cubic CsK$_2$P (space group Fm$\bar{3}$m) by diffusion Monte Carlo on cohesion (with LDA's fixed nodes) → cohesive energy by diffusion Monte Carlo 1.80 eV per atom
hexagonal Li$_3$BaHg$_2$ (space group P6/mmm) by r2SCAN meta-GGA → width of the clear window above the lowest plasmon 0.00 eV, width of the hyperbolic range of photon energy 0.00 eV, chroma C* 10, lightness L* 89, redness a* -2, yellowness b* 10